Formula, Symmetry, Method, Result
SrBiAgSe3, #63, r2SCAN+D3(BJ), volume of the unit cell (24 atoms) 622.4 Å³
TiGe, #123, LDA, volume of the unit cell 29.76 Å³; number of atoms in the cell 2
NbPt3, #69, BEEF-vdW, volume of the unit cell 257.9 Å³; number of atoms in the cell 16
CdPb3S2Se2, #25, PET-OMAD-S (machine-learned potential), volume of the unit cell (Z = 1) 204.1 Å³; volume per atom 25.51 Å³
AgInSn, #216, MS-PBEl, volume of the unit cell 293.6 Å³; number of formula units Z 4; volume per atom 24.46 Å³
NbMo7N8, #156, PBE, volume of the unit cell (Z = 1) 163.5 Å³
Pb2GeCdTe4, #65, PET-OMat-S (machine-learned potential), volume of the unit cell 512.2 Å³; number of atoms in the cell 16; volume per atom 32.01 Å³
Zr2TiS2Se4, #164, optPBE-vdW, volume of the unit cell (9 atoms) 218.5 Å³
BaZrPb2O7, #74, SevenNet-l3i5 (machine-learned potential), volume of the unit cell 663.3 Å³; number of atoms in the cell 44; volume per atom 15.08 Å³
TiVSi4, #38, MACE-MPA-0 (machine-learned potential), volume of the unit cell 161.9 Å³; number of atoms in the cell 12
CoI2, #164, rev-vdW-DF2, volume of the unit cell 80.06 Å³; number of atoms in the cell 3; volume per atom 26.69 Å³
GeCl2, #92, optB86b-vdW, volume of the unit cell (Z = 4) 331.2 Å³; volume per atom 27.60 Å³
Al2GaBNSb3, #38, PBEsol, volume of the unit cell (16 atoms) 335.3 Å³
Ag3Bi3InS8, #166, r2SCAN, volume of the unit cell (hexagonal axes) 1021 Å³; number of formula units Z 3
Sc3BN4, #156, PBEsol, volume of the unit cell (Z = 1) 98.68 Å³
TlFe4Te5, #12, r2SCAN, volume of the unit cell 1272 Å³; number of formula units Z 4